Computed values

According to r²SCAN+U, CrLuO6Sr2 (C2/m, monoclinic) has an effective density of states for holes at T = 300 K of 2.5e+20 cm^-3, a ΔE to next VB (same spin) of 0.47 eV and a splitting between the highest spin-up and highest spin-down valence states of 0.35 eV.

At the r²SCAN+rVV10 level, KNpS2 (R-3m, rhombohedral) shows an effective density of states for holes at T = 300 K of 6.3e+19 cm^-3, a ΔE to next VB (same spin) of 0.16 eV and a splitting between the highest spin-up and highest spin-down valence states of 2.33 eV.

According to r²SCAN+U+rVV10, Cl6Na2TiTl (P1, triclinic) has an effective density of states for holes at T = 300 K of 9e+19 cm^-3, a ΔE to next VB (same spin) of 1.20 eV and a splitting between the highest spin-up and highest spin-down valence states of 1.17 eV.

At the r²SCAN+U level, Ba6Mn2Na2O17Ta2 (P-3m1, trigonal) shows an effective density of states for holes at T = 300 K of 3e+20 cm^-3, a ΔE to next VB (same spin) of 0.00 eV and a splitting between the highest spin-up and highest spin-down valence states of 0.05 eV.

According to r²SCAN+U, INaNi2O6 (R3, rhombohedral) has an effective density of states for holes at T = 300 K of 9.9e+20 cm^-3, a ΔE to next VB (same spin) of 0.00 eV and a splitting between the highest spin-up and highest spin-down valence states of 0.16 eV.

According to r²SCAN+rVV10, Tl2Bi2NpS6 (C2/m) has an effective density of states for holes at T = 300 K of 6.4e+19 cm^-3, a ΔE to next VB (same spin) of 0.10 eV and a splitting between the highest spin-up and highest spin-down valence states of 0.32 eV.

At the r²SCAN+U+rVV10 level, rhombohedral CrI3 shows an effective density of states for holes at T = 300 K of 7e+19 cm^-3, a ΔE to next VB (same spin) of 0.00 eV and a splitting between the highest spin-up and highest spin-down valence states of 0.17 eV.

At the r²SCAN+U level, Cs3F6W (P4/mnc, tetragonal) shows an effective density of states for holes at T = 300 K of 3.1e+21 cm^-3 and a ΔE to next VB (same spin) of 0.00 eV.

According to r²SCAN+U, ordered Na0.5Li0.5NiF3 (R3, rhombohedral) has an effective density of states for holes at T = 300 K of 2.8e+21 cm^-3, a ΔE to next VB (same spin) of 0.00 eV and a splitting between the highest spin-up and highest spin-down valence states of 0.01 eV.

At the r²SCAN level, Na4PrPu3S8 (R-3m, rhombohedral) shows an effective density of states for holes at T = 300 K of 1.7e+21 cm^-3, a ΔE to next VB (same spin) of 0.00 eV and a splitting between the highest spin-up and highest spin-down valence states of 1.69 eV.

At the r²SCAN level, LaMg2MnN4 (Pmn2_1, orthorhombic) shows an effective density of states for holes at T = 300 K of 3.3e+20 cm^-3, a ΔE to next VB (same spin) of 0.00 eV and a splitting between the highest spin-up and highest spin-down valence states of 0.99 eV.

At the r²SCAN+U level, CCl18LiW6 (P1, triclinic) shows an effective density of states for holes at T = 300 K of 6.4e+20 cm^-3, a ΔE to next VB (same spin) of 0.12 eV and a splitting between the highest spin-up and highest spin-down valence states of 0.00 eV.